At the r²SCAN with HSE06 band edges level, phosphorus-site nitrogen (N(P)) in monoclinic PdP2 (palladium diphosphide) [C2/c] (in the growth that favours it most) shows a formation energy for EF in the middle of the band gap of 2.14 eV.

According to r2SCAN meta-GGA, tetragonal Sc3TaRh12 [P4/mmm] has a Fermi-level density of states of 0.86 per eV per atom.

At the r2SCAN meta-GGA level, tetragonal Hf2MnPt [P4/mmm] shows a bulk resistivity times mean free path along the axis where the product is largest of 18.1 ×10⁻¹⁶ Ω m².

According to DD-RSH-CAM with spin-orbit coupling, beta-distrontium silicate has a theoretical bandgap of 8.30 eV.

At the r²SCAN's bands fitted to HSE06's (with spin-orbit coupling) level, monoclinic Cu2Al2Se3S [C2] shows a HSE06 band gap of the underlying bands, including spin–orbit coupling of 2.44 eV.

According to r²SCAN+rVV10, C8H10CoN4O6S2 [P-1] has a mean force-constant self-term for Co of 144 N/m, a mean force-constant self-term for C of 800 N/m, a mean force-constant self-term for O of 451 N/m, a mean force-constant self-term for N of 806 N/m, a mean force-constant self-term for H of 238 N/m and a mean force-constant self-term for S of 219 N/m.

According to r²SCAN and r²SCAN+rVV10, orthorhombic Cs2AgTaS4 [Fddd] has an electronic dielectric constant of 3.79, an ε_ion of 2.45, a refractive index of 1.95, a refractive index anisotropy (Δn) of 0.252, a sub-gap reflectivity R of 0.103 and an electronic part of the polarisability (αel) of 29.3 Å³ per formula unit.

According to r2SCAN meta-GGA, orthorhombic YCoSn [Pnma] has a total magnetic moment per atom of 0.00 Bohr magnetons per atom.

At the DFT (PBEsol) level, monoclinic BaHfSb2O8 [C2/m] shows a frequency of the lowest Γ-point optical mode (negative values denote imaginary frequencies) of -39.85 cm-1, a relative permittivity εr (electronic contribution, averaged over directions) of 3.653 and an orientationally averaged refractive index in the long-wavelength limit of 1.911.

According to r2SCAN meta-GGA, tetragonal TiNb4Tc5 [P4/mmm] has a CIELAB lightness L* of 83, a CIELAB a* of 3, a CIELAB b* of 4 and a C* (CIELAB color) of 5.

According to r²SCAN+rVV10, La2IrBr [R-3m] has a lanthanum 5d density of states at the Fermi energy per eV per lanthanum atom of 0.43, a lanthanum 4f density of states at the Fermi energy per eV per lanthanum atom of 0.048, an iridium 5d density of states at the Fermi energy per eV per iridium atom of 0.046 and a bromine 4p density of states at the Fermi energy per eV per bromine atom of 0.017.

At the r²SCAN+rVV10 level, monoclinic BaGaAs [C2/m] shows a bulk resistivity times mean free path along the axis where the product is largest of 122 ×10⁻¹⁶ Ω m².

At the r2SCAN meta-GGA level, monoclinic La2(CN2)3 [C2/m] shows an electronic dielectric constant of 4.20, an ε_ion of 7.76, a refractive index of 2.05, a refractive index anisotropy (Δn) of 0.661, a sub-gap reflectivity R of 0.118 and an electronic part of the polarisability (αel) of 20.3 Å³ per formula unit.

According to r2SCAN meta-GGA, La3CuAl3Sn2 [P-62m] has a Cu–Al nearest-neighbor distance of 2.78 Å, a La–Cu nearest-neighbor distance of 2.94 Å and an Al–Sn nearest-neighbor distance of 3.08 Å.

At the r²SCAN+rVV10 level, C5H5CuIN3O [C2/c] shows a stiffness matrix element C11 of 44.7 GPa, a stiffness matrix element C12 of 10.1 GPa, a stiffness matrix element C13 of 13.9 GPa, a stiffness matrix element C22 of 24.6 GPa, a stiffness matrix element C23 of 12.2 GPa and a stiffness matrix element C33 of 23.0 GPa.

At the HSE06+SOC level, the ZnTe–Hg0.5Cd0.375Mg0.125S0.5625Te0.4375 heterointerface grown on ZnTe(001) shows a conduction band offset ΔEc (positive if lower in ZnTe) of -1.462 eV, a valence band offset ΔEv (positive if lower in Hg0.5Cd0.375Mg0.125S0.5625Te0.4375) of 0.256 eV, a theoretical band gap Eg of ZnTe of 1.989 eV and a theoretical band gap Eg of Hg0.5Cd0.375Mg0.125S0.5625Te0.4375 of 0.782 eV.

At the MACE-MPA-0 (machine-learned potential) level, tetragonal Y2HfP3 [I4/mmm] shows a frequency of the lowest Γ-point optical mode (negative values denote imaginary frequencies) of 77.20 cm-1.

At the r²SCAN+rVV10 level, monoclinic Rb3Ac2ScS6 [C2/m] shows an average QTAIM atomic volume of Rb of 28.5 Å3, an average QTAIM atomic volume of Sc of 10.9 Å3, an average QTAIM atomic volume of Ac of 25.0 Å3 and an average QTAIM atomic volume of S of 34.9 Å3.

According to r²SCAN+rVV10, bilayer Ta2PdSe6 has a normal stiffness Kn of 60.2 GPa/nm, a tangential stiffness of 21.9 GPa/nm and a van der Waals gap (nucleus to nucleus) of 2.393 Å.

According to PBEsol, with HSE06's band energies, zinc-blende beryllium telluride (carriers: holes) has a hole mobility along the highest-mobility axis (full matrix elements) of 780 cm2/V·s, a p-type weighted mobility μp(md*/m0)^(3/2) of 360 cm2/V·s, a momentum relaxation time τm for holes of 160 fs, a magnitude of the thermoelectric power α for hole doping of 10¹⁸ cm⁻³ within that model of 370 uV/K, an acoustic scattering fraction of the p-type resistivity ρac/ρ (nearest 5%) of 35 % and a hole DOS effective mass from the HSE06 band structure of 0.60 m₀.

According to GAM, the (110) surface of VSnO4 [I41md] (9.2 Å film) has a density of states N(E) averaged over approximately EF ± 0.2 eV of 0.304 states/eV per atom, a spin polarization near EF of 92.38 % and a largest atomic spin magnetic moment of 1.459 Bohr magnetons.

At the r2SCAN meta-GGA level, cubic NpNi4Hg [F-43m] shows a density of states at the Fermi energy including spin-orbit interaction of 0.48 per eV per atom.

At the r2SCAN meta-GGA level, largely disordered Zr3La on amorphous HfSiO4 with 4.5 O/nm² between them (remark: a learned potential made the glass; this method failed its lab check) shows an effective work function of 3.552 eV.

At the r2SCAN meta-GGA level, the BePd/AlN(000-1) interface shows an interfacial energy of 1.12 J/m2.